Compound & Space group & Case & Theory & Result \\
\hline
BiCmBr$_{6}$ & C2 & - & r2SCAN+rVV10 & density of states effective mass for electrons 19 mₑ; effective density of states for electrons at T = 300 K 2e+21 cm^-3; energy offset of the next same-spin conduction band 0.00 eV; ΔE from CBM to opposite-spin CBM 0.49 eV; effective mass of a hole (m*$_{h}$) 2.5 mₑ; in-plane hole effective mass 2.4 mₑ \\
half-Heusler HfRhBi & - & at 600 kelvin & DFT (r2SCAN) & cubic anharmonic force as a percentage of the harmonic force at classical thermal displacements 19; 100 × τ$_{4ph}$⁻¹/τ$_{total}$⁻¹ for heat-carrying modes 7; off-diagonal contribution to lattice thermal conductivity in percent 1 \\
Fe2TbGe2 & I4/mmm & - & DFT (r2SCAN) & ΔH$_{f}$ -0.48 eV per atom \\
PdPO$_{4}$·H$_{2}$O & C2/c & - & DFT (r2SCAN) & shortest H–O bond length 1.00 Å; shortest P–O bond length 1.53 Å; shortest Pd–O bond length 2.01 Å \\